Q: What does DFT-r2SCAN give for rhombohedral AuAgPt2Ba6 [R3]?
A: The energy above hull is 52 meV/atom, the cohesive energy is 3.58 eV/atom, the states at Fermi level is 0.44 per eV per atom, the unenhanced Sommerfeld coefficient is 10.5 mJ/(mol K²), the density is 5.99 g/cm³ and the formation energy with spin-orbit coupling is -0.560 eV/atom.

Q: What does PBEsol+DMFT give for RuPt [R-3m]?
A: The electronic heat capacity coefficient γ is 4.720 mJ/(mol K²).

Task: estimate the DFT-r2SCAN result for rhombohedral In4Ir2Mg [R-3m].
Answer: energy above hull 77 meV/atom, cohesive energy 3.90 eV/atom, states at Fermi level 0.42 per eV per atom, unenhanced Sommerfeld coefficient 7.00 mJ/(mol K²), density 9.11 g/cm³ and formation energy with spin-orbit coupling -0.246 eV/atom

Task: estimate the PBEsol+DMFT result for cubic Ni3MgS4 [P-43m] (+3% shear deformation between [001] and [110]).
Answer: electronic heat capacity coefficient γ 22.520 mJ/(mol K²)

Q: What does PBEsol+DMFT give for orthorhombic TaNb2HfC4 [Pmmm]?
A: The electronic heat capacity coefficient γ is 7.560 mJ/(mol K²).

Q: What does DFT-r2SCAN give for hexagonal Sn3ZnSr2 [P63/mmc]?
A: The energy above hull is 0.0 meV/atom, the cohesive energy is 3.09 eV/atom, the states at Fermi level is 0.07 per eV per atom, the unenhanced Sommerfeld coefficient is 1.02 mJ/(mol K²), the density is 5.42 g/cm³ and the formation energy with spin-orbit coupling is -0.617 eV/atom.

Task: estimate the DFT-r2SCAN result for orthorhombic Ir2FeSr2 [Immm].
Answer: energy above hull 77 meV/atom, cohesive energy 4.72 eV/atom, states at Fermi level 0.47 per eV per atom, unenhanced Sommerfeld coefficient 5.55 mJ/(mol K²), density 9.15 g/cm³ and formation energy with spin-orbit coupling -0.208 eV/atom

Q: What does DFT-r2SCAN give for Pd8ZnSb2 [C2/m]?
A: The energy above hull is 52 meV/atom, the cohesive energy is 3.97 eV/atom, the states at Fermi level is 0.41 per eV per atom, the unenhanced Sommerfeld coefficient is 10.7 mJ/(mol K²), the density is 10.76 g/cm³ and the formation energy with spin-orbit coupling is -0.382 eV/atom.

Q: What does DFT-PBEsol give for InBPAs [Pmm2]?
A: The lowest optical phonon at the zone centre (negative if imaginary) is 78.81 cm⁻¹, the mean linear thermal expansion coefficient at 300 K is 4.303 10⁻⁶/K, the mean Grüneisen parameter at 300 K is 0.607, the heat capacity at constant pressure at 300 K is 84.68 J/(mol K) and the entropy at 298.15 K is 103.20 J/(mol K).

Task: estimate the r2SCAN+rVV10 result for rhombohedral Sn2CaP2 [R-3m].
Answer: energy above hull 0.0 meV/atom, cohesive energy 3.86 eV/atom, states at Fermi level 0.08 per eV per atom, unenhanced Sommerfeld coefficient 0.95 mJ/(mol K²), density 4.65 g/cm³ and formation energy with spin-orbit coupling -0.608 eV/atom

Task: estimate the PBEsol+DMFT result for tetragonal Cr2SrC2 [I4/mmm] (biaxial ε_∥ = -0.5%, (001) plane).
Answer: electronic heat capacity coefficient γ 20.900 mJ/(mol K²)

Task: estimate the DFT-r2SCAN result for trigonal Li2SrSiO4 (lithium strontium orthosilicate) [P3121].
Answer: vibrational entropy (50 K) 5.6 J/(mol K), vibrational entropy (100 K) 25.6 J/(mol K), vibrational entropy (200 K) 77.6 J/(mol K), vibrational entropy (298 K) 127.2 J/(mol K), vibrational entropy (600 K) 240.0 J/(mol K) and vibrational entropy (1000 K) 334.4 J/(mol K)

Q: What does DFT-r2SCAN give for otavite (CdCO3) [R-3c] (at 4.5 GPa)?
A: The lowest optical phonon at the zone centre (negative if imaginary) is 68.55 cm⁻¹, the mean linear thermal expansion coefficient at 300 K is 5.245 10⁻⁶/K, the mean Grüneisen parameter at 300 K is 0.779, the heat capacity at constant pressure at 300 K is 79.60 J/(mol K) and the entropy at 298.15 K is 93.65 J/(mol K).
In the lab, CdCO3 (R-3c) at ambient pressure shows a heat capacity of 82 J/(mol K) (298 K) and a standard entropy of 105 J/(mol K) (298 K). In the lab, CdCO3 (calcite type, R-3c) at ambient pressure shows a linear thermal expansion coefficient of -2.13 10⁻⁶/K (in the basal plane, 298 K).

Q: What does PBEsol+DMFT give for cubic In8PdNi3 [Pm-3m]?
A: The electronic heat capacity coefficient γ is 14.66 mJ/(mol K²).

Q: What does DFT-r2SCAN give for triclinic UBa2Na2O2S4 [P-1]?
A: The isochoric heat capacity (50 K) is 82 J/(mol K), the isochoric heat capacity (100 K) is 164 J/(mol K), the isochoric heat capacity (200 K) is 228 J/(mol K), the isochoric heat capacity (298 K) is 249 J/(mol K), the isochoric heat capacity (600 K) is 267 J/(mol K) and the isochoric heat capacity (1000 K) is 272 J/(mol K).

Task: estimate the DFT-r2SCAN result for La2NiSi [P21/m].
Answer: energy above hull 40 meV/atom, cohesive energy 4.86 eV/atom, states at Fermi level 0.76 per eV per atom, unenhanced Sommerfeld coefficient 7.20 mJ/(mol K²) and density 6.03 g/cm³

Task: estimate the DFT-r2SCAN result for orthorhombic GaLaOS2 [Pca21].
Answer: vibrational entropy (50 K) 12.5 J/(mol K), vibrational entropy (100 K) 42.0 J/(mol K), vibrational entropy (200 K) 97.5 J/(mol K), vibrational entropy (298 K) 139.0 J/(mol K), vibrational entropy (600 K) 220.0 J/(mol K) and vibrational entropy (1000 K) 282.5 J/(mol K)

Q: What does DFT-r2SCAN give for tetragonal CrAgTeF2 [P4/mmm]?
A: The isochoric heat capacity (50 K) is 39.5 J/(mol K), the isochoric heat capacity (100 K) is 74.5 J/(mol K), the isochoric heat capacity (200 K) is 103.0 J/(mol K), the isochoric heat capacity (298 K) is 113.5 J/(mol K), the isochoric heat capacity (600 K) is 121.5 J/(mol K) and the isochoric heat capacity (1000 K) is 123.5 J/(mol K).

Q: What does PBEsol+DMFT give for the (110) facet of cubic AlPdIrZr [F-43m] (slab thickness = 6.7 Å)?
A: The electronic heat capacity coefficient γ is 5.864 mJ/(mol K²).

Q: What does r2SCAN+rVV10 give for Ga20Ge50S30 glass (remark: a learned potential made the glass)?
A: The vibrational entropy at 300 K is 3.90 k_B per atom and the zero-point energy is 35.6 meV/atom.

Task: estimate the DFT-r2SCAN result for hexagonal In3Pt3Sr [P63/m].
Answer: energy above hull 88 meV/atom, cohesive energy 4.39 eV/atom, states at Fermi level 0.27 per eV per atom, unenhanced Sommerfeld coefficient 4.41 mJ/(mol K²), density 10.15 g/cm³ and formation energy with spin-orbit coupling -0.637 eV/atom

Task: estimate the DFT-r2SCAN result for tetragonal Co5TaTi4 [P4/mmm].
Answer: energy above hull 4 meV/atom, cohesive energy 5.40 eV/atom, states at Fermi level 0.61 per eV per atom, unenhanced Sommerfeld coefficient 14.4 mJ/(mol K²), density 8.16 g/cm³ and formation energy with spin-orbit coupling -0.365 eV/atom

Q: What does DFT-r2SCAN give for U4CoGa12 [Im-3m]?
A: The isochoric heat capacity (50 K) is 146 J/(mol K), the isochoric heat capacity (100 K) is 304 J/(mol K), the isochoric heat capacity (200 K) is 388 J/(mol K), the isochoric heat capacity (298 K) is 406 J/(mol K), the isochoric heat capacity (600 K) is 420 J/(mol K) and the isochoric heat capacity (1000 K) is 423 J/(mol K).

Task: estimate the PBEsol+DMFT result for cubic AlWTi2 [Fm-3m].
Answer: electronic heat capacity coefficient γ 8.484 mJ/(mol K²)

Task: estimate the r2SCAN+rVV10 result for Ta2O5-ZrO2 glass (molar ratio 55:45) (remark: a learned potential made the glass).
Answer: vibrational entropy at 300 K 2.41 k_B per atom and zero-point energy 70.8 meV/atom

Q: What does DFT-r2SCAN give for Ba3Au8Ga3 [C2/m]?
A: The energy above hull is 62 meV/atom, the cohesive energy is 3.59 eV/atom, the states at Fermi level is 0.49 per eV per atom, the unenhanced Sommerfeld coefficient is 16.2 mJ/(mol K²), the density is 11.04 g/cm³ and the formation energy with spin-orbit coupling is -0.593 eV/atom.

Task: estimate the PBEsol+DMFT result for TiPt3 [I4/mmm].
Answer: electronic heat capacity coefficient γ 5.324 mJ/(mol K²)

Q: What does r2SCAN, harmonic, at constant volume give for Ag5Al2 [C2/c]?
A: The harmonic heat capacity at 298 K by r2SCAN is 167.3 J/(mol K).

Task: estimate the DFT-r2SCAN result for orthorhombic GaMg14Y [Amm2].
Answer: energy above hull 70 meV/atom, cohesive energy 1.97 eV/atom, states at Fermi level 0.40 per eV per atom, unenhanced Sommerfeld coefficient 14.9 mJ/(mol K²) and density 2.28 g/cm³

Task: estimate the PBEsol+DMFT result for HfTi2C [Cmmm].
Answer: electronic heat capacity coefficient γ 8.412 mJ/(mol K²)

Q: What does DFT-PBEsol give for cubic Hf3Ru4Si [Im-3m]?
A: The mean linear thermal expansion coefficient at 300 K is 6.933 10⁻⁶/K, the mean Grüneisen parameter at 300 K is 1.872, the heat capacity at constant pressure at 300 K is 190.24 J/(mol K) and the entropy at 298.15 K is 250.88 J/(mol K).

Q: What does DFT-r2SCAN give for orthorhombic AlMgSr [Imm2]?
A: The energy above hull is 50 meV/atom, the cohesive energy is 2.52 eV/atom, the states at Fermi level is 0.46 per eV per atom, the unenhanced Sommerfeld coefficient is 3.24 mJ/(mol K²) and the density is 2.68 g/cm³.